DFT results

At the vdW-DF level, ZnCuLa$_2$ (space group R3m, #160) shows a N(E) within ~0.2 eV of E$_F$ of 1.115 states/eV per atom and a mean Fermi speed of 2.752 10⁵ m/s. According to optB88-vdW, PdAu4Ag3 (space group I4/mmm) (+2.4% biaxial strain in the (001) plane) has a N(E) within ~0.2 eV of E$_F$ of 0.288 states/eV per atom. According to PBEsol, Zn$_3$AuCd$_2$ (space group R$\bar{3}$m, #166) (+2% biaxial strain in the (0001) plane) has a N(E) within ~0.2 eV of E$_F$ of 0.234 states/eV per atom and an avg. in-plane stress (+ = tension) of 2.390 GPa. According to r²SCAN+rVV10, AlRhPd$_2$ (space group P4/mmm, #123) has a N(E) within ~0.2 eV of E$_F$ of 0.887 states/eV per atom and a mean Fermi speed of 3.933 10⁵ m/s. According to PBEsol, WV$_2$ (space group C2/m, #12) has a N(E) within ~0.2 eV of E$_F$ of 1.138 states/eV per atom, a Hill shear modulus of 59.49 GPa, a polycrystalline Young's modulus (Hill) of 164.6 GPa, a ν (Hill average) of 0.384, a speed of sound (longitudinal, polycrystalline) of 5.248 km/s and a polycrystalline transverse sound velocity of 2.282 km/s. At the rev-vdW-DF2 level, Sn3S5Se (space group P3m1) shows a N(E) within ~0.2 eV of E$_F$ of 0.212 states/eV per atom. According to rMS-RPBEl, rock-salt GaTe (space group Fm-3m) (-2% uniaxial strain along [111]) has a N(E) within ~0.2 eV of E$_F$ of 0.393 states/eV per atom, a mean Fermi speed of 11.62 10⁵ m/s, an E$_{strained}$ − E$_{unstrained}$ of 0.572 meV per atom and a uniaxial stress (tension positive) of -0.567 GPa. At the rVV10 level, Mo3S4Se2 (space group P3m1) (on the lattice of Zr3S4Se2) (remark: doubtful: two programs disagree under rVV10) shows a N(E) within ~0.2 eV of E$_F$ of 0.763 states/eV per atom, a spin polarisation in the vicinity of the Fermi level of 89.37 % and a largest single-site spin moment (m$_{max}$) of 1.716 μ_B. At the GAM level, scandium monogermanide (space group Cmcm, #63) (+4.5% shear strain between [001] and [100]) shows a N(E) within ~0.2 eV of E$_F$ of 0.496 states/eV per atom, a mean Fermi speed of 4.943 10⁵ m/s, an E$_{strained}$ − E$_{unstrained}$ of 16.91 meV per atom and a shear stress component of 6.267 GPa. At the r²SCAN level, Ni$_3$P$_2$ (space group P$\bar{4}$m2, #115) (+2% uniaxial strain along [100]) shows a N(E) within ~0.2 eV of E$_F$ of 0.726 states/eV per atom, an E$_{strained}$ − E$_{unstrained}$ of 1.762 meV per atom and a uniaxial stress (tension positive) of 1.930 GPa. According to LDA, GeSi6C (space group R3m) has a N(E) within ~0.2 eV of E$_F$ of 0.051 states/eV per atom. According to PBEsol, Ca2AgY (space group P4mm) has a N(E) within ~0.2 eV of E$_F$ of 1.108 states/eV per atom, a mean Fermi speed of 2.469 10⁵ m/s, a Hill shear modulus of 17.72 GPa, a polycrystalline Young's modulus (Hill) of 44.73 GPa, a C$_{11}$ of 58.29 GPa and a C$_{12}$ of 17.70 GPa. According to WC, TaMo8 (space group I4/mmm) (at 1.5 GPa) has a N(E) within ~0.2 eV of E$_F$ of 0.530 states/eV per atom. According to r²SCAN, the (100) surface of RhCo8 (space group I4/mmm) (14.9 Å film) has a N(E) within ~0.2 eV of E$_F$ of 0.779 states/eV per atom, a spin polarisation in the vicinity of the Fermi level of -64.58 % and a largest single-site spin moment (m$_{max}$) of 2.172 μ_B. At the SCAN level, ScNb2Mn3 (space group P4/mmm) (at 2 GPa) (remark: doubtful: the cells may be in different spin or electronic states, so their differences needn't come from the stated change) shows a N(E) within ~0.2 eV of E$_F$ of 0.668 states/eV per atom, a spin polarisation in the vicinity of the Fermi level of -65.02 % and a largest single-site spin moment (m$_{max}$) of 2.620 μ_B. According to LDA, Ru$_3$Cr (space group Pm$\bar{3}$m, #221) has a N(E) within ~0.2 eV of E$_F$ of 1.090 states/eV per atom and a mean Fermi speed of 4.372 10⁵ m/s. According to r²SCAN, the Cr$_3$V (001) surface (space group Cmcm, #63) (4.0 Å film) has a N(E) within ~0.2 eV of E$_F$ of 1.301 states/eV per atom. According to HSE06, B2 IrAl (space group Pm-3m) (+1.5% biaxial strain in the (111) plane) (remark: doubtful) has a N(E) within ~0.2 eV of E$_F$ of 0.156 states/eV per atom and a mean Fermi speed of 6.286 10⁵ m/s. According to mBEEF, ordered Zr$_{0.8}$Ti$_{0.2}$O (space group C2/m, #12) has a N(E) within ~0.2 eV of E$_F$ of 0.193 states/eV per atom. At the r²SCAN level, PdIrV (space group P6$_3$/mmc, #194) shows a N(E) within ~0.2 eV of E$_F$ of 1.130 states/eV per atom. At the HSE06+D3(BJ) level, MoWNbS$_6$ (space group P3m1, #156) (+3% uniaxial strain along [11-20], other dimensions held) shows a N(E) within ~0.2 eV of E$_F$ of 0.229 states/eV per atom, an E$_{strained}$ − E$_{unstrained}$ of 10.94 meV per atom and a uniaxial stress (tension positive) of 6.814 GPa. According to r²SCAN+rVV10, IrSr$_6$O (space group P$\bar{3}$1m, #162) (on the lattice of Ba6IrO) (remark: doubtful: the average over energy may be far from the value at the Fermi level itself, and can even change the other way) has a N(E) within ~0.2 eV of E$_F$ of 0.653 states/eV per atom. According to PBEsol, RhCo (space group P-3m1) has a N(E) within ~0.2 eV of E$_F$ of 1.312 states/eV per atom, a spin polarisation in the vicinity of the Fermi level of -19.10 % and a largest single-site spin moment (m$_{max}$) of 1.744 μ_B. At the PBEsol+D3(BJ) level, gray As (space group R-3m) shows a N(E) within ~0.2 eV of E$_F$ of 0.106 states/eV per atom.